Task: estimate the HSE06 result for Hf-site As in amorphous Al₂₅Hf₁₂.₅O₆₂.₅ (averaged over sites) (remark: this method missed its lab check; a learned potential made the glass).
Answer: vertical level above valence band (charge -1 to 0) 0.59 eV and vertical level below conduction band (charge -1 to 0) 5.14 eV

Q: What does HSE06 give for Sr on In's site in amorphous InGaZnO4 (mean over sites) (remark: this method missed its lab check; a learned potential made the glass; only 1 of 6 sites gave a value)?
A: The vertical level above valence band (charge -1 to 0) is 0.18 eV and the vertical level below conduction band (charge -1 to 0) is 2.59 eV.

Q: What does HSE06 give for Zr-site Ir in amorphous O₆₆.₆₇Zr₃₃.₃₃ (averaged over sites) (remark: this method missed its lab check; a learned potential made the glass)?
A: The vertical level above valence band (charge -3 to -2) is 2.49 eV and the vertical level below conduction band (charge -3 to -2) is 2.72 eV.

Q: What does HSE06 give for interstitial H in amorphous Zr2Al2O7 (mean over sites) (remark: this method missed its lab check; a learned potential made the glass; only 1 of 6 sites gave a value)?
A: The vertical level above valence band (charge 0 to +1) is 0.46 eV, the vertical level below conduction band (charge 0 to +1) is 5.08 eV, the vertical level above valence band (charge 0 to -1) is 4.29 eV and the vertical level below conduction band (charge 0 to -1) is 1.25 eV.

Q: What does HSE06 give for Si-site Hf in amorphous N₁₈.₁₈O₄₅.₄₅Si₃₆.₃₆ (averaged over sites) (remark: this method missed its lab check in oxides; a learned potential made the glass; HSE06 spreads holes too much in silica; only 3 of 6 sites gave a value; often inside a band)?
A: The vertical level above valence band (charge 0 to -1) is 6.06 eV and the vertical level below conduction band (charge 0 to -1) is -0.40 eV.

Q: What does HSE06 give for F on O's site in amorphous Al2O3 (mean over sites) (remark: this method missed its lab check; a learned potential made the glass)?
A: The vertical level above valence band (charge 0 to +1) is 2.96 eV and the vertical level below conduction band (charge 0 to +1) is 2.50 eV.

Q: What does HSE06 give for Y-site Zn in amorphous O₆₀Y₄₀ (averaged over sites) (remark: this method missed its lab check; a learned potential made the glass; only 1 of 6 sites gave a value)?
A: The vertical level above valence band (charge -1 to 0) is -0.09 eV and the vertical level below conduction band (charge -1 to 0) is 5.50 eV.

Task: estimate the HSE06 result for Si-site Ge in amorphous O₆₆.₆₇Si₃₃.₃₃ (averaged over sites) (remark: this method missed its lab check; a learned potential made the glass; HSE06 spreads holes too much in silica).
Answer: vertical level above valence band (charge +1 to 0) 1.15 eV, vertical level below conduction band (charge +1 to 0) 6.35 eV, vertical level above valence band (charge -1 to 0) 3.98 eV, vertical level below conduction band (charge -1 to 0) 3.51 eV, vertical level above valence band (charge -2 to -1) 4.43 eV and vertical level below conduction band (charge -2 to -1) 3.06 eV